At the a learned potential, quasi-harmonic to first order, at constant pressure, on a structure that the potential relaxed and DFT didn't level, LaRu4Bi12 (space group Im-3) shows a MLIP-predicted specific heat at constant pressure at 300 K of 420 J/(mol K).